First-principles data

## Ta3FeRu2 (Cmmm)
r2SCAN meta-GGA results
convex hull distance ΔE_hull: 23 meV atom⁻¹
cohesive energy of the solid: 7.15 eV atom⁻¹
DOS(E_F): 0.41 per eV per atom
Sommerfeld parameter γ from the bare DOS at E_F: 5.76 mJ/(mol K²)
mass per unit volume: 14.44 g/cm³
ΔH_f (incl. SOC): -0.311 eV atom⁻¹

## yttrium germanide (YGe2) (Cmmm)
r2SCAN meta-GGA results
constant-volume heat capacity (Cv, 50 K): 28.5 J/(mol K)
constant-volume heat capacity (Cv, 100 K): 54.3 J/(mol K)
constant-volume heat capacity (Cv, 200 K): 68.4 J/(mol K)
constant-volume heat capacity (Cv, 298 K): 71.7 J/(mol K)
constant-volume heat capacity (Cv, 600 K): 74.1 J/(mol K)
constant-volume heat capacity (Cv, 1000 K): 74.7 J/(mol K)

## zirconium nickel boride (ZrNi5B2) (Immm)
r2SCAN meta-GGA results
convex hull distance ΔE_hull: 24 meV atom⁻¹
cohesive energy of the solid: 5.63 eV atom⁻¹
DOS(E_F): 0.39 per eV per atom
Sommerfeld parameter γ from the bare DOS at E_F: 7.28 mJ/(mol K²)
mass per unit volume: 8.08 g/cm³

## Zr4TiRu5 (P4/mmm)
r2SCAN meta-GGA results
convex hull distance ΔE_hull: 26 meV atom⁻¹
cohesive energy of the solid: 6.61 eV atom⁻¹
DOS(E_F): 0.26 per eV per atom
Sommerfeld parameter γ from the bare DOS at E_F: 6.1 mJ/(mol K²)
mass per unit volume: 9.11 g/cm³

## PdNi5 (P-62m)
PBEsol+DMFT results
Sommerfeld coefficient: 164.10 mJ/(mol K²)

## kyawthuite (BiSbO4)
r2SCAN meta-GGA results
vibrational entropy at 50 K: 12.6 J/(mol K)
vibrational entropy at 100 K: 37.2 J/(mol K)
vibrational entropy at 200 K: 86.4 J/(mol K)
vibrational entropy at 298 K: 128.4 J/(mol K)
vibrational entropy at 600 K: 219.0 J/(mol K)
vibrational entropy at 1000 K: 292.2 J/(mol K)

## amorphous La59Si30Zr11 oxide
r2SCAN+rVV10 results
remark: a learned potential made the glass
vibrational entropy S_vib at 300 K: 2.61 k_B per atom
zero-point energy: 69.1 meV atom⁻¹

## intermetallic YMnPt6 (P4/mmm)
r2SCAN meta-GGA results
convex hull distance ΔE_hull: 24 meV atom⁻¹
cohesive energy of the solid: 5.94 eV atom⁻¹
DOS(E_F): 0.83 per eV per atom
Sommerfeld parameter γ from the bare DOS at E_F: 15.60 mJ/(mol K²)
mass per unit volume: 16.93 g/cm³
ΔH_f (incl. SOC): -0.725 eV atom⁻¹

## titanium nickel sulfide (Ti3NiS6) (R-3), +1.5% uniaxial strain parallel to [1-100]
PBEsol+DMFT results
Sommerfeld coefficient: 13.12 mJ/(mol K²)
experiment: unstrained Ni0.3333TiS2 (alloy): Sommerfeld coefficient = 10 mJ/(mol K²)

## Ta11Ga4 (P2/m)
r2SCAN meta-GGA results
convex hull distance ΔE_hull: 39 meV atom⁻¹
cohesive energy of the solid: 6.80 eV atom⁻¹
DOS(E_F): 0.57 per eV per atom
Sommerfeld parameter γ from the bare DOS at E_F: 20.2 mJ/(mol K²)
mass per unit volume: 14.67 g/cm³
ΔH_f (incl. SOC): -0.215 eV atom⁻¹

## La10Ga3Sb3 (P-62m)
r2SCAN meta-GGA results
convex hull distance ΔE_hull: 59 meV atom⁻¹
cohesive energy of the solid: 4.28 eV atom⁻¹
DOS(E_F): 0.85 per eV per atom
Sommerfeld parameter γ from the bare DOS at E_F: 32.2 mJ/(mol K²)
mass per unit volume: 6.21 g/cm³
ΔH_f (incl. SOC): -0.820 eV atom⁻¹

## NbS2 (Cmcm)
PBEsol+DMFT results
Sommerfeld coefficient: 7.719 mJ/(mol K²)
experiment: NbS2 (2H, P63/mmc): Sommerfeld coefficient = 18 mJ/(mol K²) (approximate value)

## intermetallic NiCu5Au6 (Immm)
r2SCAN meta-GGA results
convex hull distance ΔE_hull: 23 meV atom⁻¹
cohesive energy of the solid: 3.75 eV atom⁻¹
DOS(E_F): 0.33 per eV per atom
Sommerfeld parameter γ from the bare DOS at E_F: 9.5 mJ/(mol K²)
mass per unit volume: 14.96 g/cm³
ΔH_f (incl. SOC): -0.041 eV atom⁻¹

## barium indium phosphide (Ba3InP) (C2/m)
r2SCAN+rVV10 results
convex hull distance ΔE_hull: 65 meV atom⁻¹
cohesive energy of the solid: 3.39 eV atom⁻¹
DOS(E_F): 0.42 per eV per atom
Sommerfeld parameter γ from the bare DOS at E_F: 4.95 mJ/(mol K²)
mass per unit volume: 4.49 g/cm³

## titanium oxide (Ti3O) (P-31c)
r2SCAN meta-GGA results
constant-volume heat capacity (Cv, 50 K): 7.2 J/(mol K)
constant-volume heat capacity (Cv, 100 K): 33.6 J/(mol K)
constant-volume heat capacity (Cv, 200 K): 69.2 J/(mol K)
constant-volume heat capacity (Cv, 298 K): 83.6 J/(mol K)
constant-volume heat capacity (Cv, 600 K): 95.2 J/(mol K)
constant-volume heat capacity (Cv, 1000 K): 98.0 J/(mol K)

## La3CuSnS7 (P63)
r2SCAN meta-GGA results
vibrational entropy at 50 K: 46 J/(mol K)
vibrational entropy at 100 K: 136 J/(mol K)
vibrational entropy at 200 K: 287 J/(mol K)
vibrational entropy at 298 K: 394 J/(mol K)
vibrational entropy at 600 K: 593 J/(mol K)
vibrational entropy at 1000 K: 744 J/(mol K)